the interface between Li(110) and rock salt-structured TiN(001) was studied in r2SCAN+rVV10, where its ideal work of separation equals 1.76 J/m^2, its Wad (capped at 2γ_metal) equals 1.10 J/m^2, its θc equals 0 degrees and its vertical distance across the interface equals 1.98 Å.
Within r2SCAN+rVV10, monoclinic C10H11N3O (Cc) is found to have an E_hull of 244 meV per atom, a cohesive energy of the solid of 4.86 eV per atom and a mass density of 1.35 g cm⁻³.
hexagonal MgPo (P6_3/mmc) (temperature: 300) was studied in r2SCAN+rVV10, where its lattice thermal conductivity along the most conductive direction at 300 K (BTE, r2SCAN) equals 1.79 W m-1 K-1, its average lattice thermal conductivity κL at 300 K without isotope scattering (Boltzmann transport equation, r2SCAN) equals 1.59 W m-1 K-1, its four-phonon scattering rate of heat-carrying phonons normalized to their total rate at 300 K (Boltzmann equation, r2SCAN functional) equals 14.6 %, its mean free path above which phonons carry half of the heat at 300 K (Boltzmann transport, r²SCAN) equals 12.4 nm, its a-axis lattice thermal conductivity at 300 K (r2SCAN, phonon BTE) equals 1.49 W m-1 K-1 and its lattice thermal conductivity along the b axis at 300 K (BTE, r2SCAN) equals 1.49 W m-1 K-1.
trigonal YAcUO6 (P-31c) was studied in r2SCAN meta-GGA, where its E_hull equals 61 meV per atom, its cohesive energy of the solid equals 6.97 eV per atom, its mass density equals 7.16 g cm⁻³ and its heat of formation with spin-orbit effects included equals -3.648 eV per atom.